Nb3TiO8 [C2/m] / PBE (remark: doubtful; another spin order may be lower) / magnetic moment per formula unit 0.72 μB
UCo4In [F-43m] / optB86b-vdW+SOC / magnetic moment per formula unit 0.4 μB
Zn2GaSbN4 [I-4] / r2SCAN+D4 / magnetic moment per formula unit 0.00 μB
Fe3CoB4 [Pm] / r2SCAN / magnetic moment per formula unit 0.00 μB
orthorhombic inverse perovskite Sr3SiO / HSE06 / magnetic moment per formula unit 0.00 μB
VS2 [P63/mmc] / r2SCAN+rVV10 (remark: the magnetic order is undecided) / magnetic moment per formula unit 0.92 μB
Mg4PoSe3 [P-3m1] / r2SCAN / magnetic moment per formula unit 0.00 μB
SrCa(O2)2 [C2/m] / r2SCAN / magnetic moment per formula unit 0.00 μB